{"formula": "Co1 K3 Rh2 Se6", "sg": "C2/m", "xc": "r²SCAN shifted to the HSE06 gap", "computed E_onset − E_g [eV]": 0.23, "lowest photon energy with direct absorption coefficient α_dir ≥ 10 μm⁻¹ [eV]": 2.21, "ideal solar cell efficiency for a 0.5 μm thick absorber with direct absorption only [%]": 19.9}
{"formula": "LiPuH2Cl8", "sg": "P-1", "xc": "r²SCAN+rVV10 shifted to the HSE06 gap", "computed E_onset − E_g [eV]": 0.44, "lowest photon energy with direct absorption coefficient α_dir ≥ 10 μm⁻¹ [eV]": 2.98, "α at 589 nm (direct transitions only) [per μm]": 0.00, "ideal solar cell efficiency for a 0.5 μm thick absorber with direct absorption only [%]": 7.1}
{"formula": "Cs2Sc2ZrS6", "sg": "C2/m", "xc": "r²SCAN+rVV10 shifted to the HSE06 gap", "computed E_onset − E_g [eV]": 0.75, "lowest photon energy with direct absorption coefficient α_dir ≥ 10 μm⁻¹ [eV]": 3.28, "α at 589 nm (direct transitions only) [per μm]": 0.00, "ideal solar cell efficiency for a 0.5 μm thick absorber with direct absorption only [%]": 2.1}
{"formula": "Ag1 F1 La1 P1", "sg": "P4/nmm", "xc": "r²SCAN shifted to the HSE06 gap", "computed E_onset − E_g [eV]": 0.08, "lowest photon energy with direct absorption coefficient α_dir ≥ 10 μm⁻¹ [eV]": 2.23, "α at 589 nm (direct transitions only) [per μm]": 3.6, "ideal solar cell efficiency for a 0.5 μm thick absorber with direct absorption only [%]": 9.9}
{"formula": "Ag1 Ce1 K1 Se3", "sg": "P2_1/m", "xc": "r²SCAN+rVV10 shifted to the HSE06 gap", "computed E_onset − E_g [eV]": 0.07, "lowest photon energy with direct absorption coefficient α_dir ≥ 10 μm⁻¹ [eV]": 1.91, "α at 589 nm (direct transitions only) [per μm]": 11, "ideal solar cell efficiency for a 0.5 μm thick absorber with direct absorption only [%]": 29.0}
{"formula": "gamma′-GaSe", "xc": "r²SCAN+rVV10 shifted to the HSE06 gap", "computed E_onset − E_g [eV]": 0.24, "lowest photon energy with direct absorption coefficient α_dir ≥ 10 μm⁻¹ [eV]": 3.26, "α at 589 nm (direct transitions only) [per μm]": 1.2, "ideal solar cell efficiency for a 0.5 μm thick absorber with direct absorption only [%]": 20.2}
{"formula": "Ba2ScWO6", "sg": "C2/m", "xc": "r²SCAN+U shifted to the HSE06 gap", "computed E_onset − E_g [eV]": 0.24, "lowest photon energy with direct absorption coefficient α_dir ≥ 10 μm⁻¹ [eV]": 3.35, "α at 589 nm (direct transitions only) [per μm]": 4.1, "ideal solar cell efficiency for a 0.5 μm thick absorber with direct absorption only [%]": 20.3}
{"formula": "Ba1 Cd1 I1 Sb1", "sg": "R-3m", "xc": "r²SCAN+rVV10 shifted to the HSE06 gap", "computed E_onset − E_g [eV]": 0.58, "lowest photon energy with direct absorption coefficient α_dir ≥ 10 μm⁻¹ [eV]": 2.22, "α at 589 nm (direct transitions only) [per μm]": 9.5, "ideal solar cell efficiency for a 0.5 μm thick absorber with direct absorption only [%]": 14.9}
{"formula": "Br3 I4 Te1 V3", "sg": "P1", "xc": "r²SCAN+U+rVV10 shifted to the HSE06 gap", "computed E_onset − E_g [eV]": 0.07, "lowest photon energy with direct absorption coefficient α_dir ≥ 10 μm⁻¹ [eV]": 1.70, "α at 589 nm (direct transitions only) [per μm]": 12, "ideal solar cell efficiency for a 0.5 μm thick absorber with direct absorption only [%]": 29.0}
{"formula": "ordered W0.25Mo0.75SeS", "sg": "P-6m2", "xc": "r²SCAN+rVV10 shifted to the HSE06 gap", "computed E_onset − E_g [eV]": 0.90, "lowest photon energy with direct absorption coefficient α_dir ≥ 10 μm⁻¹ [eV]": 2.07, "α at 589 nm (direct transitions only) [per μm]": 11, "ideal solar cell efficiency for a 0.5 μm thick absorber with direct absorption only [%]": 11.9}
{"formula": "I6 Pu1 Sc1", "sg": "C2/m", "xc": "r²SCAN+rVV10 shifted to the HSE06 gap", "computed E_onset − E_g [eV]": 0.38, "lowest photon energy with direct absorption coefficient α_dir ≥ 10 μm⁻¹ [eV]": 2.90, "α at 589 nm (direct transitions only) [per μm]": 0.00, "ideal solar cell efficiency for a 0.5 μm thick absorber with direct absorption only [%]": 8.4}
{"formula": "In2 Se4 Sr1", "sg": "Cccm", "xc": "r²SCAN+rVV10 shifted to the HSE06 gap", "computed E_onset − E_g [eV]": 0.15, "lowest photon energy with direct absorption coefficient α_dir ≥ 10 μm⁻¹ [eV]": 3.30, "α at 589 nm (direct transitions only) [per μm]": 0.00, "ideal solar cell efficiency for a 0.5 μm thick absorber with direct absorption only [%]": 6.8}
{"formula": "Cl4 Ru1 Y4", "sg": "C2/c", "xc": "r²SCAN+rVV10 shifted to the HSE06 gap", "computed E_onset − E_g [eV]": 0.21, "lowest photon energy with direct absorption coefficient α_dir ≥ 10 μm⁻¹ [eV]": 1.56, "α at 589 nm (direct transitions only) [per μm]": 32, "ideal solar cell efficiency for a 0.5 μm thick absorber with direct absorption only [%]": 27.0}
{"formula": "Na6 O5 Po1", "sg": "I4mm", "xc": "r²SCAN shifted to the HSE06 gap with spin–orbit coupling", "computed E_onset − E_g [eV]": 0.05, "lowest photon energy with direct absorption coefficient α_dir ≥ 10 μm⁻¹ [eV]": 2.83, "α at 589 nm (direct transitions only) [per μm]": 0.00, "ideal solar cell efficiency for a 0.5 μm thick absorber with direct absorption only [%]": 8.5}
{"formula": "La2 Mn1 Se5 Sn1", "sg": "Cmc2_1", "xc": "r²SCAN+rVV10 shifted to the HSE06 gap", "computed E_onset − E_g [eV]": 0.64, "lowest photon energy with direct absorption coefficient α_dir ≥ 10 μm⁻¹ [eV]": 2.22, "α at 589 nm (direct transitions only) [per μm]": 6.6, "ideal solar cell efficiency for a 0.5 μm thick absorber with direct absorption only [%]": 19.0}
{"formula": "K2NpSnS4", "sg": "P2/m", "xc": "r²SCAN+rVV10 shifted to the HSE06 gap", "computed E_onset − E_g [eV]": 0.07, "lowest photon energy with direct absorption coefficient α_dir ≥ 10 μm⁻¹ [eV]": 3.18, "α at 589 nm (direct transitions only) [per μm]": 4.0, "ideal solar cell efficiency for a 0.5 μm thick absorber with direct absorption only [%]": 30.8}
{"formula": "As2 Na2 Si1", "sg": "Ibam", "xc": "r²SCAN shifted to the HSE06 gap", "computed E_onset − E_g [eV]": 0.73, "lowest photon energy with direct absorption coefficient α_dir ≥ 10 μm⁻¹ [eV]": 2.39, "α at 589 nm (direct transitions only) [per μm]": 2.5, "ideal solar cell efficiency for a 0.5 μm thick absorber with direct absorption only [%]": 14.3}
{"formula": "Ac1 Cu1 Pb1 S3", "sg": "P2_1/m", "xc": "r²SCAN+rVV10 shifted to the HSE06 gap", "computed E_onset − E_g [eV]": 0.35, "lowest photon energy with direct absorption coefficient α_dir ≥ 10 μm⁻¹ [eV]": 3.58, "α at 589 nm (direct transitions only) [per μm]": 0.00, "ideal solar cell efficiency for a 0.5 μm thick absorber with direct absorption only [%]": 10.2}
{"formula": "CaRuBO5", "sg": "C2/c", "xc": "r²SCAN shifted to the HSE06 gap", "computed E_onset − E_g [eV]": 0.26, "lowest photon energy with direct absorption coefficient α_dir ≥ 10 μm⁻¹ [eV]": 2.34, "α at 589 nm (direct transitions only) [per μm]": 0.00, "ideal solar cell efficiency for a 0.5 μm thick absorber with direct absorption only [%]": 16.0}
{"formula": "Br1 Cl2 Fe1", "sg": "Imma", "xc": "r²SCAN+U+rVV10 shifted to the HSE06 gap", "computed E_onset − E_g [eV]": 0.00, "lowest photon energy with direct absorption coefficient α_dir ≥ 10 μm⁻¹ [eV]": 1.96, "α at 589 nm (direct transitions only) [per μm]": 11, "ideal solar cell efficiency for a 0.5 μm thick absorber with direct absorption only [%]": 27.7}
{"formula": "K2 Pb2 S6 U1", "sg": "C2/m", "xc": "r²SCAN+rVV10 shifted to the HSE06 gap", "computed E_onset − E_g [eV]": 0.56, "lowest photon energy with direct absorption coefficient α_dir ≥ 10 μm⁻¹ [eV]": 2.71, "α at 589 nm (direct transitions only) [per μm]": 0.023, "ideal solar cell efficiency for a 0.5 μm thick absorber with direct absorption only [%]": 9.7}
{"formula": "C22H32S4", "sg": "P-1", "xc": "r²SCAN+rVV10 shifted to the HSE06 gap", "computed E_onset − E_g [eV]": 0.14, "lowest photon energy with direct absorption coefficient α_dir ≥ 10 μm⁻¹ [eV]": 3.21, "α at 589 nm (direct transitions only) [per μm]": 0.00, "ideal solar cell efficiency for a 0.5 μm thick absorber with direct absorption only [%]": 7.5}
{"formula": "Lu5 O12 Re2", "sg": "C2/m", "xc": "r²SCAN shifted to the HSE06 gap", "computed E_onset − E_g [eV]": 0.03, "ideal solar cell efficiency for a 0.5 μm thick absorber with direct absorption only [%]": 15.5}
{"formula": "Cs4 P3", "sg": "Cmcm", "xc": "r²SCAN+rVV10 shifted to the HSE06 gap", "computed E_onset − E_g [eV]": 0.17, "lowest photon energy with direct absorption coefficient α_dir ≥ 10 μm⁻¹ [eV]": 1.01, "ideal solar cell efficiency for a 0.5 μm thick absorber with direct absorption only [%]": 21.0}
{"formula": "Cl2 I2 Tc1", "sg": "Immm", "xc": "r²SCAN+rVV10 shifted to the HSE06 gap", "computed E_onset − E_g [eV]": 0.25, "lowest photon energy with direct absorption coefficient α_dir ≥ 10 μm⁻¹ [eV]": 2.19, "α at 589 nm (direct transitions only) [per μm]": 7.0, "ideal solar cell efficiency for a 0.5 μm thick absorber with direct absorption only [%]": 22.3}
{"formula": "Ag3BiSe3", "sg": "R3c", "xc": "r²SCAN+rVV10 shifted to the HSE06 gap", "computed E_onset − E_g [eV]": 0.71, "lowest photon energy with direct absorption coefficient α_dir ≥ 10 μm⁻¹ [eV]": 2.30, "α at 589 nm (direct transitions only) [per μm]": 2.6, "ideal solar cell efficiency for a 0.5 μm thick absorber with direct absorption only [%]": 13.8}
{"formula": "Au2 F19 Sb3 Xe2", "sg": "P-1", "xc": "r²SCAN+rVV10 shifted to the HSE06 gap", "computed E_onset − E_g [eV]": 0.06, "lowest photon energy with direct absorption coefficient α_dir ≥ 10 μm⁻¹ [eV]": 1.45}
{"formula": "Ag1 Pu1 Rb1 Se3", "sg": "Cmcm", "xc": "r²SCAN+rVV10 shifted to the HSE06 gap", "computed E_onset − E_g [eV]": 0.33, "lowest photon energy with direct absorption coefficient α_dir ≥ 10 μm⁻¹ [eV]": 1.51, "α at 589 nm (direct transitions only) [per μm]": 25, "ideal solar cell efficiency for a 0.5 μm thick absorber with direct absorption only [%]": 22.2}
{"formula": "Cd1 Ge1 Hg1 O4", "sg": "Cmcm", "xc": "r²SCAN shifted to the HSE06 gap", "computed E_onset − E_g [eV]": 0.69, "lowest photon energy with direct absorption coefficient α_dir ≥ 10 μm⁻¹ [eV]": 3.58, "α at 589 nm (direct transitions only) [per μm]": 0.00, "ideal solar cell efficiency for a 0.5 μm thick absorber with direct absorption only [%]": 4.4}
{"formula": "O6 Sb1 Sr1 Te1", "sg": "P-31c", "xc": "r²SCAN shifted to the HSE06 gap", "computed E_onset − E_g [eV]": 0.33, "lowest photon energy with direct absorption coefficient α_dir ≥ 10 μm⁻¹ [eV]": 1.27, "α at 589 nm (direct transitions only) [per μm]": 0.00, "ideal solar cell efficiency for a 0.5 μm thick absorber with direct absorption only [%]": 11.1}
{"formula": "Hg1 Ni2 O6 Te1", "sg": "R3", "xc": "r²SCAN+U shifted to the HSE06 gap", "computed E_onset − E_g [eV]": 0.52, "lowest photon energy with direct absorption coefficient α_dir ≥ 10 μm⁻¹ [eV]": 3.89, "α at 589 nm (direct transitions only) [per μm]": 0.00, "ideal solar cell efficiency for a 0.5 μm thick absorber with direct absorption only [%]": 8.3}
{"formula": "Eu1 Fr2 O7 P2", "sg": "C2/c", "xc": "r²SCAN shifted to the HSE06 gap", "computed E_onset − E_g [eV]": 1.10, "lowest photon energy with direct absorption coefficient α_dir ≥ 10 μm⁻¹ [eV]": 4.46, "α at 589 nm (direct transitions only) [per μm]": 0.00, "ideal solar cell efficiency for a 0.5 μm thick absorber with direct absorption only [%]": 1.7}